## Dy3InS6 (space group Pnnm, orthorhombic), (110) slab, terminated by In2S3 (out of In2S4), with S beneath, from the bulk band edges
HSE06 results
remark: 4f levels left out
VBM depth below vacuum: 6.83 eV